Calculated properties

| Formula | Symmetry | Functional | Electronic DOS at the Fermi energy normalised by its emptier-side mean | Average density of states on the emptier side [per eV per atom] |
|---|---|---|---|---|
| La3Pt3Bi4 | I-43d | r2SCAN+rVV10 | 3.63 | 0.21 |